Calculated properties

When rhombohedral SrLi$_4$P$_2$ (R$\bar{3}$m, #166) is calculated with MACE-MPA-0 (machine-learned potential), the unit cell volume (hexagonal axes, Z = 3) is 376.5 Å³. When orthorhombic Nb$_3$TaN$_4$ (Imm2, #44) is calculated with GGA-PBEsol, the conventional cell volume is 170.4 Å³, the number of formula units Z is 2 and the volume per atom is 10.65 Å³. We ran GGA-PBEsol on rhombohedral AgPt$_2$IrO$_6$ (R3, #146) and found that its volume of the conventional unit cell (hexagonal axes, Z = 3) is 349.9 Å³. We ran DFT-LDA on cubic SnLa$_3$ (Pm$\bar{3}$m, #221) and found that its volume of the unit cell is 121.4 Å³ and its number of formula units Z is 1. When CuO (P63/mmc) is calculated with DFT-LDA, the unit-cell volume is 138.7 Å³ and the number of formula units Z is 6. When triclinic WTa$_5$ (P$\bar{1}$, #2) is calculated with GGA-PBEsol, the cell volume (6 atoms) is 103.7 Å³. We ran HSE12s+SOC on monoclinic Hg$_2$Ca$_3$P$_4$ (C2/m, #12) and found that its unit cell volume is 399.8 Å³ and its number of formula units Z is 2. When rhombohedral Zn$_3$Mg$_2$SSe$_4$ (R3m, #160) is calculated with r²SCAN, the cell volume (hexagonal axes) is 702.9 Å³, the number of formula units Z is 3 and the volume per atom is 23.43 Å³.